Simulation summary

crystal	symmetry	theory	result
Cu2H2OS	No. 6	MACE-MPA-0 (machine-learned potential)	unit cell volume 71.79 Å³; number of atoms in the cell 6; volume per atom 11.96 Å³
SnGeSiS6	No. 3	SevenNet-0 (machine-learned potential)	unit cell volume (Z = 1) 284.4 Å³